Computed values

CaO<sub>2</sub> [#15] was studied in r2SCAN+rVV10, where its total magnetic moment per formula unit equals 0.00 μB.
Co<sub>2</sub>TeS<sub>2</sub>O<sub>8</sub> [#15] was studied in PBE+U, where its magnetic moment equals 0.00 μB per formula unit.
Within r²SCAN, MAB phase Mn<sub>2</sub>AlB<sub>2</sub> is found to have a total magnetic moment of 0.00 μB/formula unit.
MoAsF<sub>6</sub> [#148] was studied in mBJ (remark: another spin order may be lower), where its magnetic moment per formula unit equals 3.00 μB.
Within r²SCAN, SrIr2Si2 [P4/nmm] is found to have a total magnetic moment per formula unit of 0.00 μB.
Ca(OH)<sub>2</sub> [#33] was studied in r2SCAN+D3, where its magnetic moment equals 0.00 μB per formula unit.
Within r²SCAN, NbVO5 [P4/nmm] is found to have a net moment of 0.00 μB/formula unit.
TbCd2Ga [Fm-3m] was studied in GGA-PBE (remark: another spin order may be lower), where its net moment per formula unit equals 6.50 μB.